DFT results

| Formula | Space group | System | Theory | Remark | Result | lab value |
|---|---|---|---|---|---|---|
| F-43m InP(110) on P21/c As2S3(010) | - | - | r2SCAN+rVV10 | - | W_sep 0.381 J/m2; shortest interfacial contact distance 2.89 Å; potential step due to the interface dipole 0.310 eV | - |
| GeHfTe₄ | Cmc2₁, #36 | - | HSE06 with spin–orbit coupling | - | S_a (undoped, 300 K) -262 uV/K; S_a (undoped, 600 K) -210 uV/K; S_a (undoped, 900 K) -122 uV/K; intrinsic S_bb(300 K) -46 uV/K; intrinsic S_bb(600 K) 24 uV/K; intrinsic S_bb(900 K) 41 uV/K | - |
| ZrSe₂ (0001)/CsPbCl₃ (110) heterojunction | - | - | r2SCAN+rVV10 with HSE06 band edges | - | E_v(ZrSe₂) - E_v(CsPbCl₃) -0.853 eV; E_c(ZrSe₂) - E_c(CsPbCl₃) -1.56 eV | - |
| AgBiW₂O₈ (silver bismuth tungsten oxide) | C2/m, #12 | - | HSE06 hybrid DFT | - | calculated largest gap near E_F 3.911 eV; calculated occupied-unoccupied gap 3.911 eV | - |
| W-Ni-Ir compound WNi₅Ir₆ | Immm, #71 | - | r2SCAN meta-GGA | - | EFG tensor eigenvalue V_zz for W -5.73 ×10²¹ V/m²; asymmetry parameter η of the W EFG tensor 0.38 | - |
| AsS₃Si | C2/m, #12 | n-type carriers | HSE06 with spin–orbit coupling | - | Seebeck coefficient α for a doping density of 1e+18/cm³ at 600 K -660 uV/K; Seebeck coefficient α for a doping density of 1e+19/cm³ at 600 K -463 uV/K; Seebeck coefficient α for a doping density of 1e+20/cm³ at 600 K -271 uV/K; Seebeck coefficient α for a doping density of 1e+21/cm³ at 600 K -115 uV/K | - |
| YCuSeS | P3m1 | - | r2SCAN meta-GGA | - | magnetization M 0.00 μB/atom | - |
| Ag₈NiS₈Sn₃Te₄ | Cm, #8 | - | r2SCAN+rVV10 | - | ΔH_f -0.18 eV atom⁻¹ | - |
| NiTeSe2 | R-3m | - | HSE06 hybrid DFT | - | calculated band gap E_g 0.00 eV | - |
| MgCd3Zn2O6 | Cm | - | HSE06 hybrid DFT | - | ΔH_f -1.47 eV atom⁻¹ | - |
| gray As | - | - | r2SCANh | it relaxed far from the starting structure | bulk modulus B 21 GPa | bulk modulus 59 GPa |
| Ga₃Ge₂O₁₄SbSr₃ | P321, #150 | neutral vacancy on the Sb sublattice, Sb-rich | r2SCAN meta-GGA | - | defect formation energy without geometry optimisation 14.31 eV; total moment difference (final − initial) 1 μ_B | - |
| C12H11ClN4O | P-1 | - | r2SCAN+rVV10 | - | effective electron mass at 2° to the c direction 5.1 m_e; m_e* at 22° from b 29 m_e | - |
| AlNbMoO₇ (aluminum niobium molybdenum oxide) | Cm, #8 | no spin | r2SCAN+rVV10 | - | ΔH_f -2.60 eV atom⁻¹ | - |
| Sc-Al compound Sc₇Al | Fm3̄m, #225 | - | r2SCAN meta-GGA | - | bulk modulus B 59 GPa | - |
| LaPd2Al | P63/mmc | - | r2SCAN meta-GGA | - | interband part of Im ε(ω) at a photon energy of 0.5 eV 83; interband part of Im ε(ω) at a photon energy of 0.75 eV 43; interband part of Im ε(ω) at a photon energy of 1 eV 25; interband part of Im ε(ω) at a photon energy of 1.25 eV 13; interband part of Im ε(ω) at a photon energy of 1.5 eV 9.6; interband part of Im ε(ω) at a photon energy of 2 eV 9.3 | - |